DFT results

| compound | space group | case | functional | remark | result |
|---|---|---|---|---|---|
| Sn₃Sr₂O₈ | C2/m | positive charge carriers (holes) | r2SCAN + SOC | The holes are so heavy that they may hop rather than move in bands, which the calculation assumes | thermopower S with 1e+18 carriers/cm³ at 600 K 815 μV/K; thermopower S with 1e+19 carriers/cm³ at 600 K 617 μV/K; thermopower S with 1e+20 carriers/cm³ at 600 K 419 μV/K; thermopower S with 1e+21 carriers/cm³ at 600 K 222 μV/K |
| Cr₄FeAgSe₈ | F4̄3m | - | r2SCAN shifted to the HSE06 gap | - | direct absorption coefficient at 589 nm 29 per μm; ideal solar cell efficiency for a 0.5 μm thick absorber with direct absorption only 11.7 % |
| Cu₂AsS₄ | I4̄2m | - | r²SCAN | - | copper 3d density of states at the Fermi energy per eV per copper atom 1.02; arsenic 4s density of states at the Fermi energy per eV per arsenic atom 0.010; arsenic 4p density of states at the Fermi energy per eV per arsenic atom 0.046; sulfur 3p density of states at the Fermi energy per eV per sulfur atom 0.84 |
| NASICON-type NaSn₂P₃O₁₂ | R3̄c | Cr incorporated on the Sn sublattice (Cr_Sn) | HSE06 | - | (0/1+) defect level above the top of the valence band 0.08 eV; (0/1+) defect level below the bottom of the conduction band 5.28 eV; (1-/0) defect level above the top of the valence band 1.58 eV; (1-/0) defect level below the bottom of the conduction band 3.78 eV |
| VCe₂Tl₃Se₆ | C2/m | - | r2SCAN+rVV10 | - | Tl 6s orbital occupancy per atom 1.9; EF-referenced center of mass of the occupied Tl 6s partial DOS -4.94 eV; Tl 6p orbital occupancy per atom 1.0; Ce 5d orbital occupancy per atom 1.9 |
| Ir₃MgLa₅O₁₆ | P1̄ | - | r²SCAN | - | magnetic moment 0.0 μ_B/atom |
| Ba₂Cu₃CmO₆ | P4/mmm | - | r2SCAN+U | - | Cm 5f orbital occupancy per atom 7.1; center of gravity of occupied Cm 5f states relative to the valence band edge Ev -1.28 eV; O 2p orbital occupancy per atom 5.2; oxygen 2p band centre (filled states only, valence band top at zero) -2.86 eV |
| ScAl7N8 | Cm | - | r²SCAN | signs depend on the cell's orientation | electro-optic tensor element r51 0.07 pm/V; electro-optic tensor element r13 0.05 pm/V; electro-optic tensor element r53 0.03 pm/V; electro-optic tensor element r62 0.02 pm/V |
| AuCu2Zn | Pmm2 | (110) surface, 6.5 Å film | PBEsol | doubtful | DOS near EF (about ±0.2 eV) 0.375 states/eV per atom |
| CuFeZr₃ | C2/m | - | PBEsol | - | formation enthalpy -0.1 eV per atom |
| Fe₂Gd₂I | P6₃/mmc | - | r²SCAN | - | logarithmic volume derivative of the magnetic moment 0.48 |
| C₁₈H₄CuF₁₀N₂O₄ | P1̄ | - | r2SCAN+rVV10 | - | energy per unit area required to peel a layer from the bulk 10.3 meV/Å²; E_exf per atom 8 meV per atom; ionization potential of the 2D sheet 6.58 eV; electron affinity EEA of the free-standing monolayer 4.80 eV |
| Pd₅BaSb₂ | Immm | neutral vacancy on the Ba sublattice (V_Ba) | r²SCAN | - | change in total cell magnetization due to one vacancy 0.00 Bohr magnetons |
| NiPt2O6 | P-31m | at 300 K | r2SCAN+U | - | 50% quantile of the κL-weighted phonon frequency distribution 88 cm-1; 90% quantile of the κL-weighted phonon frequency distribution 168 cm-1 |
| NiBiIO₆ | P3̄1c | absolute temperature 300 K | r²SCAN | - | 50% quantile of the κL-weighted phonon frequency distribution 57 cm-1; 90% quantile of the κL-weighted phonon frequency distribution 251 cm-1 |
| SnSc₂P | Cmcm | - | r²SCAN | - | minimum scandium–phosphorus bond distance d_min 2.55 Å; minimum scandium–tin bond distance d_min 2.86 Å |
| SnMgCa | P6̄2m | - | HSE06 | - | computed minimum direct band gap 0.14 eV; computed band gap with SOC 0.00 eV |
| GaZnTi₂ | P4/mmm | - | r²SCAN | - | modulus of rigidity (G) 72 GPa |
| IrSr₃ | Cmcm | - | optB86b-vdW | - | density ρ 5.42 g/cm3; formation energy ΔEcp relative to the most competing phases 2 meV per atom; electronic DOS g(EF) 0.62 per eV per atom |
| SnTiZn₂O₆ | R3 | - | r²SCAN | - | static εr 19 |
| GaIrTiMg | F4̄3m | - | r²SCAN | - | maximum Pockels coefficient r_max 0.84 pm/V; max. electro-optic FOM (n³r) 71.4 pm/V; highest n³r normalized by the relative permittivity in the field direction 2.01 pm/V; refractive index 4.402 |
| I4/mcm Pt₃Ge (112) on top of P6₃/mmc manganese arsenide (101̄0) | - | - | r2SCAN+rVV10 | - | ideal work of separation (W_sep) 2.42 J/m2; shortest interatomic distance across the interface 2.40 Å; Φ(Pt₃Ge) − Φ(MnAs) 0.26 eV |
| Al₂CuPt | Fm3̄m | - | r²SCAN | - | reflectance at a wavelength of 450 nm 52 %; reflectance at a wavelength of 550 nm 54 %; reflectance at a wavelength of 633 nm 51 %; reflectance at a wavelength of 650 nm 49 % |
| Mo₂VNb | Pmma | - | r²SCAN | - | D(EF) 0.62 per eV per atom |
| Pt₃ZnO₆ | Cmmm | - | HSE06 | - | computed band gap Eg 1.2 eV |
| Lu₂GeTe | R3̄m | - | r²SCAN | - | bulk modulus B 67 GPa |
| Pt2Cu2Al | I4/mmm | - | PET-OMat-S (machine-learned potential) | - | lowest zone-center optical phonon frequency (negative if imaginary) 70.04 cm-1 |
| Ta₇NdO₁₉ | P6̄c2 | - | r²SCAN | without LO-TO splitting | highest-frequency Γ mode without LO–TO splitting 990 cm-1 |
| ZnK₂Si₂O₆ | C222₁ | absolute temperature 600 K | r²SCAN | - | median free path of the heat carriers 1.4 nm; thermal-conductivity-weighted median phonon group velocity 2.2 km s⁻¹; median phonon lifetime (heat-carrying modes) 0.89 ps |
| MnOF | R-3m | - | r2SCAN+U | - | electron density-of-states effective mass 2.0 m_e; effective density of states at the conduction band edge at 300 K 7e+19 cm⁻³; energy of the next same-spin conduction band above the lowest conduction band 2.99 eV; hole effective mass 2.2 m_e; density of states effective mass of holes 5.1 m_e; valence-band effective DOS at 300 K 2.9e+20 cm⁻³ |
| SnRh₅ | R32 | - | MACE-MPA-0 (machine-learned potential) | - | C44 57.45 GPa; isotropic Poisson ratio (VRH) 0.349; polycrystalline longitudinal sound velocity 5.283 km s⁻¹; vt (polycrystal) 2.545 km s⁻¹; Debye temperature from elastic constants 346.6 K |
| AlIn₂As₃ | I4̄m2 | - | r2SCAN + SOC | The undoped crystal's own electrons and holes change the coefficient by 10 μV/K or more up to 10¹⁸ per cm³ at 900 K, and the second set's often at heavier doping and lower temperature too. Those values hang on the gap, and on giving electrons and holes the same relaxation time. r2SCAN usually makes a gap too narrow. HSE06 gives these bands a gap of 1.03 eV | ni(600 K) 4e+15 cm⁻³; ni(900 K) 1.1e+17 cm⁻³ |